DFT results

crystal; symmetry; system; theory; remark; zero phonon line (hole capture at charge +1) [eV]; relaxation energy (hole capture at charge +1) [eV]; mean phonon energy (hole capture at charge +1) [meV]; classical barrier to nonradiative capture (hole capture at charge +1) [eV]; emission width at 300 K (hole capture at charge +1) [eV]
wurtzite AlN; P63mc; interstitial W; HSE06 hybrid DFT; further charges may be stable; 2.94; 0.61; 88; 2.21; 0.56